Computed values

1. ordered Mg0.5Cd0.5Te [P-4m2], Sb_Te center: r2SCAN+rVV10, against HSE06's band edges depth of the defect's deepest level from the nearer band edge 0.91 eV, depth of the impurity acceptor level above the top of the valence band 0.91 eV